Calculated properties

formula  symmetry  functional  result
rhombohedral CsReCl6  R-3  PET-OMat-S (machine-learned potential)  volume of the conventional unit cell (hexagonal axes) 764.4 Å³; number of formula units Z 3
orthorhombic Ba2PdH6  Fmmm  r²SCAN  volume of the unit cell 552.2 Å³; number of formula units Z 4